First-principles data

r2SCAN run on AuAg (space group No. 187) finished: density of states N(E) averaged over approximately EF ± 0.2 eV = 0.274 states/eV per atom, mean carrier speed at the Fermi energy = 13.62 10⁵ m/s
HSE06 run on TlCuTe2 (space group No. 122) finished: V/N = 31.4 Å³ per atom
r2SCAN run on La3Ag2Al7 (space group No. 166) finished: Drude plasma frequency = 3.33 eV, root-mean-square Fermi velocity = 4.62 ×10⁵ m/s, bulk resistivity × electron mean free path = 23.2 ×10⁻¹⁶ Ω m², plasma frequency along the direction where it is lowest = 2.81 eV, largest principal value of ωp = 3.57 eV, figure of merit ρλ along the optimal transport axis = 20.0 ×10⁻¹⁶ Ω m²
r2SCAN run on Ni12Sn3Ge (space group No. 123) finished: worst-axis ρ0λ = 62.0 ×10⁻¹⁶ Ω m², current spin polarisation P = 17 %
r²SCAN+rVV10 with HSE06 band edges run on LaOI on ZrSeS finished: barrier height for electrons going from ZrSeS to LaOI = 2.39 eV
r²SCAN + SOC run on CrGa4 (space group Im-3m) (remark: The undoped crystal's own electrons and holes change the coefficient by 10 μV/K or more up to 10²¹ per cm³ at 300 K, up to 10²¹ at 600 K and up to 10²¹ at 900 K, and the second set's often at heavier doping and lower temperature too. Those values hang on the overlap, and on giving electrons and holes the same relaxation time. HSE06 gives these bands no gap) finished: σ/τ at zero doping and T = 300 K = 44 ×10¹⁸ per Ω m s, σ/τ at zero doping and T = 600 K = 47 ×10¹⁸ per Ω m s, σ/τ at zero doping and T = 900 K = 53 ×10¹⁸ per Ω m s
PBEsol run on Ca3S2Se (space group No. 164), biaxially strained by -2.4% in the (10-10) plane finished: frequency of the lowest Γ-point optical mode (negative values denote imaginary frequencies) = 117.0 1/cm, isotropic average of the lattice thermal conductivity tensor at 300 K = 11.91 W m-1 K-1, κL (⊥ c, 300 K) = 12.46 W m-1 K-1, κL along the c axis at 300 K = 10.82 W m-1 K-1, average lattice thermal conductivity of the isotopically pure crystal at 300 K = 12.59 W m-1 K-1
r2SCAN run on SrCaCdAsSb (space group No. 36), under uniaxial strain of -2% in the [100] direction (remark: without LO-TO splitting) finished: highest Γ-point phonon frequency = 218 1/cm
r2SCAN run on silver tellurite (space group No. 14) finished: total (electronic + ionic) dielectric constant = 11.8
r²SCAN+rVV10 run on In-Ga-Mg-O glass (cation ratio In:Ga:Mg = 71:16:13) (remark: a learned potential made the glass; this method failed its lab check; its conductivities tend to be low) finished: Allen–Feldman thermal conductivity κAF at 300 K = 0.795 W m-1 K-1, thermal diffusivity coefficient at 300 K = 0.313 mm²/s
r2SCAN run on Ag4Al (space group No. 87) finished: worst-axis ρ0λ = 9.28 ×10⁻¹⁶ Ω m²
BEEF-vdW run on TiTa2W5 (space group I4/mmm), Mn substituting for Ti, 1 in 4 finished: ΔE_sub = 0.20 eV
PBEsol+DMFT run on CoCuAl4 (space group No. 156), neutral missing Al atom (V_Al) (next to 12 Al), supercell size: 24 atoms finished: largest screened d-shell local moment in the paramagnetic phase = 0.376 Bohr magnetons, largest unscreened (instantaneous) d-shell local moment = 1.409 Bohr magnetons
dielectric-dependent PBE0 run on a-La0.8Al0.2O1.29N0.14/GaN (remark: a learned potential made the glass) finished: calculated insulator bandgap Eg = 4.173 eV
r2SCAN run on Ta4CuGe (space group No. 97) finished: D(EF) = 0.51 per eV per atom
M06-SX run on La2Rh3Al (space group No. 166) finished: calculated energy band gap = 0.00 eV